Computed values

With r²SCAN, we obtain for Ca3Cu2Zn (P4/mmm) a L* of 77, a CIE a* of 6, a b* value of 9 and a C*_ab of 11.
With r²SCAN, we obtain for ordered Na0.75Li0.25NO3 (R32) an average QTAIM atomic volume of Na of 8.4 Å^3, an average QTAIM atomic volume of Li of 4.3 Å^3, an average QTAIM atomic volume of N of 5.9 Å^3 and an average QTAIM atomic volume of O of 15.9 Å^3.
Calculations on GaZr2Te4 (P2/m) with r²SCAN+rVV10 yield a small-sphere absorption in water over the 400–700 nm range of 13 μm²/μm³ and a small-sphere absorption in water over the 700–1350 nm range of 6.0 μm²/μm³.
With GGA-PBEsol, we obtain for Na2PtO2 (P-3m1) (cell parameters taken from Na2NiO2) a lowest optical phonon frequency at Γ (imaginary shown as negative) of -291.8 cm⁻¹.
Calculations on hexagonal close-packed Ru with WC yield a DOS within ~0.2 eV of E_F of 0.813 states/eV per atom and a Fermi-surface average of v_F of 6.448 10⁵ m/s.
Calculations on Sr8ZnAl2 (C2/m) with r²SCAN yield a volume dependence of the magnetic moment, ∂ln m/∂ln V of 1.21 and an incompressibility K of 17.8 GPa.
Calculations on Sr3PoSe2 (P-3m1) with r²SCAN+rVV10 yield an occupation n_6p per Po atom of 5.4, a DOS-weighted average of E − E_VBM over occupied Po 6p states of -1.30 eV, an occupation n_4p per Se atom of 5.4 and a DOS-weighted average of E − E_VBM over occupied Se 4p states of -2.11 eV.
Calculations on LaTeCl (Pnma) with r²SCAN+rVV10 yield a Pugh's ductility index (B/G) of 1.99, a longitudinal speed of sound of 4.18 km/s, a v_t of 2.29 km/s, an average speed of sound of 2.56 km/s, a Θ_D of 250 K and a minimum phonon thermal conductivity of 0.53 W/m-K.
With r²SCAN, we obtain for LaYMgIn (F-43m) a calculated band gap of 0.0 eV.
With r²SCAN+rVV10, we obtain for Sn2TaSe6 (C2/m) an interband ε_2 at 3 eV of 5.9 and an interband ε_2 at 5 eV of 11.
With r²SCAN, we obtain for scheelite LuVO4 an electron effective mass for density of states calculations of 2.7 m_e, a CB effective density of states at 300 K of 1.1e+20 per cm³, an E_CB2 − E_CB1 of 0.14 eV, an effective mass (holes) of 3.2 m_e, a m_dh* of 5.9 m_e and an effective density of states in the valence band at 300 K of 3.6e+20 per cm³.
With r²SCAN+rVV10 with HSE06 band edges, we obtain for a Li-on-In antisite (LiIn) in K2LiInAs2 (Cmce) (remark: further charges may be stable) a number of unpaired electrons in the -1 charge state of 1 and a number of unpaired electrons in the -2 charge state of 0.00.